Simulation summary

Compound & Space group & Method & Result \\
\hline
Au2CuSc3 & P4/mmm & r²SCAN & cell volume V 111.5 Å³; number of atoms in the cell 6 \\
GaIn3Se3S & P3m1 & r2SCAN+rVV10 & cell volume V 219.3 Å³; number of atoms in the cell 8 \\
ScPt3Ge & P4mm & PET-OMat-S (machine-learned potential) & conventional cell volume 93.32 Å³; number of formula units Z 1; volume per atom 18.66 Å³ \\
AgPd2Ba2 & C2/m & r²SCAN & volume of the conventional unit cell (Z = 2) 268.4 Å³; volume per atom 26.84 Å³ \\
HgCu2GeSTe3 & Cm & GGA-PBEsol & unit cell volume 410.9 Å³; number of atoms in the cell 16 \\
CsLiZnO2 & I-4m2 & GGA-PBEsol & cell volume V 148.4 Å³; number of atoms in the cell 10 \\
In2CaO4 & Cmcm & MACE-MPA-0 (machine-learned potential) & cell volume V (Z = 4) 367.3 Å³ \\
Ni5Sc4Y & P4/mmm & MACE-MPA-0 (machine-learned potential) & volume of the unit cell (10 atoms) 166.8 Å³ \\
Sc5As4Te & Immm & r²SCAN & volume of the unit cell (Z = 2) 429.4 Å³ \\
BaSi2 & P6/mmm & PET-MAD-S 1.6 (machine-learned potential) & unit-cell volume 75.15 Å³; number of atoms in the cell 3 \\
LuHf3Pd4 & Cm & HSE06 & conventional cell volume 305.9 Å³; number of formula units Z 2; volume per atom 19.12 Å³ \\
NiCu11Hf4 & Cm & GGA-PBEsol & cell volume 435.0 Å³; number of atoms in the cell 32; volume per atom 13.59 Å³ \\
BiSb2As & R3m & r2SCAN+rVV10 & unit cell volume (hexagonal axes) 354.2 Å³; number of formula units Z 3 \\
Mo2Ta8NbTi & P-1 & HSE06 & volume of the conventional unit cell (Z = 1) 210.4 Å³ \\
Zn2Cd3Te4Se & Cm & GAM & unit-cell volume 682.2 Å³; number of formula units Z 2 \\
Ga2InN3 & P3m1 & r²SCAN & unit cell volume (Z = 2) 152.8 Å³ \\